MoHfN2 [No. 187]
functional: DFT-PBEsol
volume of the conventional unit cell (4 atoms): 42.82 Å³
volume per atom: 10.71 Å³

Li3DyAs2 [P-3m1]
functional: DFT (r2SCAN)
cell volume V: 104.2 Å³
number of atoms in the cell: 6
volume per atom: 17.36 Å³

KC3H3O4N2·H2O [No. 58]
functional: DFT (r2SCAN)
conventional cell volume: 670.7 Å³
number of formula units Z: 4

double perovskite strontium yttrium ruthenate
functional: DFT (r2SCAN)
volume of the unit cell: 273.6 Å³
number of formula units Z: 2

ZnAuLaAs2 [No. 156]
functional: DFT (r2SCAN)
volume of the conventional unit cell (5 atoms): 114.1 Å³

CaSnO3 (calcium tin oxide) [No. 148]
functional: DFT-PBEsol
unit-cell volume (hexagonal axes, Z = 6): 413.8 Å³

AgCuLa2Zn2P4 [No. 8]
functional: HSE12
cell volume V: 406.3 Å³
number of atoms in the cell: 20

Zn2MgO3 [No. 164]
functional: r2SCAN+D3(BJ)
unit cell volume (Z = 1): 56.75 Å³

PdSr3As4 [No. 71]
functional: HSE12s
cell volume V: 435.8 Å³
number of atoms in the cell: 16

K3H(CO3) [No. 167]
functional: r2SCAN+rVV10
volume of the unit cell (hexagonal axes, 48 atoms): 771.8 Å³

YRhSi [P4/nmm]
functional: hybrid DFT (HSE06)
volume of the conventional unit cell (6 atoms): 112.7 Å³

rhombohedral indium monoselenide
functional: r2SCAN+rVV10
cell volume V (hexagonal axes, Z = 6): 353.2 Å³